According to r2SCAN+rVV10, amorphous Hf71Ta29 oxide (remark: a learned potential made the glass) has a phonon entropy at 300 K of 2.43 k_B per atom and a ZPVE of 69.2 meV/atom.
According to PBEsol+DMFT, Mn7Os (I4/mmm) has a Sommerfeld parameter γ of 57.864 mJ/(mol K²).
At the r2SCAN+U+rVV10 level, CuMnI4 (I-4) shows a distance to the convex hull of 75 meV/atom, a total DOS at the Fermi energy of 0.63 per eV per atom, an unenhanced Sommerfeld coefficient γ of 8.94 mJ/(mol K²), a theoretical density of 4.93 g cm⁻³ and a DFT+SOC formation energy of -0.430 eV per atom.
According to PBEsol+DMFT, Ta₂NbWC₃ (tantalum niobium tungsten carbide) (R3m, #160) has a Sommerfeld parameter γ of 6.104 mJ/(mol K²).
According to r2SCAN+rVV10, NiGaTe (R-3m) has a distance to the convex hull of 35 meV/atom, an atomization energy per atom of 3.81 eV per atom, a total DOS at the Fermi energy of 0.36 per eV per atom, an unenhanced Sommerfeld coefficient γ of 2.58 mJ/(mol K²), a theoretical density of 7.39 g cm⁻³ and a DFT+SOC formation energy of -0.325 eV per atom.
According to r²SCAN, Sc₃RhO₆ (scandium rhodium oxide) (R3̄, #148) has a CV,m at 50 K of 14 J/(mol K), a CV,m at 100 K of 58 J/(mol K), a CV,m at 200 K of 142 J/(mol K), a CV,m at 298 K of 187 J/(mol K), a CV,m at 600 K of 231 J/(mol K) and a CV,m at 1000 K of 242 J/(mol K).
At the r2SCAN+rVV10 level, BaAsF (Cmcm, #63) shows a distance to the convex hull of 0.0 meV/atom, an atomization energy per atom of 4.68 eV per atom, a total DOS at the Fermi energy of 0.18 per eV per atom, an unenhanced Sommerfeld coefficient γ of 1.26 mJ/(mol K²) and a theoretical density of 5.42 g cm⁻³.
At the PBEsol+DMFT level, ScPd4ZnGa2 (P4/mmm) (P4/mmm order with 100% unlike pairs) shows a Sommerfeld parameter γ of 9.160 mJ/(mol K²).